DFT results

compound  symmetry  method  remark  formation energy [eV/atom]  experiment
MgAu₂Sb  P4/mmm  r2SCAN  -  -0.24  -
In₂Al₂N₃As  Pm  LDA  doubtful: it includes the strain energy of another functional's geometry  -0.41  -
Sr₂Pb₂EuCu₃O₈  P4/mmm  r2SCAN  -  -1.82  -
La₂TiO₅  Cmcm  HSE06  -  -3.51  -
Ca₃Sb  Cmcm  r2SCAN  -  -0.75  -
K3Ag2ZnF9  C2/m  r2SCAN  -  -2.29  -
LaIrPt  Imma  MACE-MPA-0 (machine-learned potential)  -  -0.90  -
ZnInPS  R3m  PBEsol  -  -0.45  -
AgPb2PaS5  Cmc21  r2SCAN+rVV10  -  -1.01  -
MgNi5P2  Immm  r2SCAN  -  -0.50  -
VNi₆Ge  P4/mmm  r2SCAN  -  -0.22  -
zinc diphosphide (ZnP₂)  P6₃/mmc  optB88-vdW  -  0.11  ZnP2 (phase not stated): formation enthalpy -0.3513 eV/atom (298 K, relative to white phosphorus)
TiPt₅  Cmmm  HSE06  -  -0.73  -
CaZnSi₃  I4mm  r2SCAN+SOC  -  -0.13  -
Pt2GaGe  Pmn21  r2SCAN  -  -0.62  -
Tl₄Ta₂S₁₁  P1̄  r2SCAN+rVV10, corrected for spin-orbit coupling  -  -0.63  -
Tb₄GaSbS₉  Aea2  r2SCANh  -  -1.84  -
Ga₂GeSe  I4̄2d  r2SCAN+rVV10  -  -0.34  -
KZn2AcF8  I-4  r2SCAN  -  -3.28  -
IrPdZnSn  I4̄m2  PBEsol  -  -0.32  -
C₁₇H₁₈N₂OS  P1̄  r2SCAN+rVV10  -  -0.11  -
Gd₂VO₄(AsO₄)  I4̄m2  r2SCAN  -  -2.91  -
Au₄InGeSb₂  Fmmm  r2SCAN  -  -0.01  -
CuS₃I  P1  r2SCAN+rVV10  -  -0.05  -